Within HSE, As on Si's site next to N on O's site in alpha-quartz SiO2 (P3221) (remark: the host may rearrange around As_Si–N_O(-2); shallow levels aren't counted) is found to have a lowest charge at which the defect is stable of -2 e.